DFT results

Task: estimate the r²SCAN result for Ge2Ir4O3 (space group R-3m, no. 166).
Answer: unit cell volume (hexagonal axes, Z = 6) 878.0 Å³

Task: estimate the MACE-MPA-0 (machine-learned potential) result for PbMg2SeTe2 (space group Imm2).
Answer: volume of the unit cell (12 atoms) 438.1 Å³ and volume per atom 36.51 Å³